[vdW-DF2] tetragonal V2Pd5Pt (space group I4/mmm, tetragonal) (remark: not the ground state): conventional cell volume = 259.2 Å³, number of atoms in the cell = 16, volume per atom = 16.20 Å³
[PET-OMat-S (machine-learned potential)] orthorhombic PbAs2S4 (space group Pnma, orthorhombic): conventional cell volume (28 atoms) = 668.2 Å³
[GGA-PBEsol] monoclinic Sn2Ge2SeTe3 (space group Cm, monoclinic): conventional cell volume = 442.3 Å³, number of formula units Z = 2, volume per atom = 27.64 Å³
[r2SCAN+rVV10] CsTlHgS2 (space group P2/c): conventional cell volume = 316.0 Å³, number of formula units Z = 2
[r2SCANh] rhombohedral NaY2NbO6 (space group R3, rhombohedral): conventional cell volume (hexagonal axes) = 402.3 Å³, number of formula units Z = 3
[PET-OMat-S (machine-learned potential)] orthorhombic Ni3Pd3Sn2 (space group Pmm2, orthorhombic): conventional cell volume = 118.7 Å³, number of atoms in the cell = 8
[r²SCAN] Sc2MgRh3 (space group P4/mmm): conventional cell volume (6 atoms) = 95.52 Å³
[PBE+U] Ba2FeO3 (space group C2/c): conventional cell volume = 863.0 Å³, number of atoms in the cell = 48, volume per atom = 17.98 Å³
[r²SCAN] hexagonal PbSe (space group P63/mmc, hexagonal): conventional cell volume (Z = 2) = 119.5 Å³
[GGA-PBEsol] monoclinic La2HfZrN2O4 (space group C2, monoclinic): conventional cell volume = 275.7 Å³, number of atoms in the cell = 20
[r²SCAN] tetragonal PbPdF4 (space group P42/mmc, tetragonal): conventional cell volume = 214.8 Å³, number of formula units Z = 2, volume per atom = 17.90 Å³
[HSE06+D3] TlGaSSe (space group P3m1): conventional cell volume = 104.8 Å³, number of atoms in the cell = 4
[r²SCAN] orthorhombic LaPt3In2 (space group Pnma, orthorhombic): conventional cell volume (24 atoms) = 485.8 Å³
[r2SCAN+rVV10] hexagonal Sc2BiAs (space group P63/mmc, hexagonal): conventional cell volume = 187.8 Å³, number of atoms in the cell = 8, volume per atom = 23.47 Å³
[HSE] tetragonal Fe3N2 (space group I4/mmm, tetragonal) (remark: not the ground state): conventional cell volume (10 atoms) = 104.4 Å³
[SevenNet-l3i5 (machine-learned potential)] orthorhombic Cs2Pt3Se4 (space group Fmmm, orthorhombic): conventional cell volume = 1158 Å³, number of formula units Z = 4
[DFT-LDA] tetragonal TiNbAu (space group P4/nmm, tetragonal): conventional cell volume = 98.16 Å³, number of formula units Z = 2
[GGA-PBE] monoclinic Pb5Ge3Si2 (space group Cm, monoclinic): conventional cell volume = 642.8 Å³, number of atoms in the cell = 20
[r²SCAN] alpha-Sr2VO4: conventional cell volume = 182.9 Å³, number of atoms in the cell = 14, volume per atom = 13.06 Å³
[PET-OMat-S (machine-learned potential)] cubic AgCdF3 (space group Pm-3m, cubic): conventional cell volume (5 atoms) = 86.11 Å³, volume per atom = 17.22 Å³
[r2SCAN+U] monoclinic Li2CuCo2O6 (space group C2/m, monoclinic): conventional cell volume = 196.0 Å³, number of formula units Z = 2
[r2SCAN+rVV10] triclinic BiPd2ZrS6 (space group P-1, triclinic): conventional cell volume (20 atoms) = 460.6 Å³, volume per atom = 23.03 Å³
[r²SCAN] monoclinic Zr8C3N4 (space group C2/m, monoclinic): conventional cell volume = 400.2 Å³, number of atoms in the cell = 30
[r²SCAN] MAX-phase Cr2CGe: conventional cell volume = 88.23 Å³, number of formula units Z = 2, volume per atom = 11.03 Å³